Calculated properties

| compound | symmetry | system | method | surface energy γ [J/m^2] |
|---|---|---|---|---|
| CuV5 | Cmmm | (010) face, 18.0 Å film | GGA-PBEsol | 3.14 |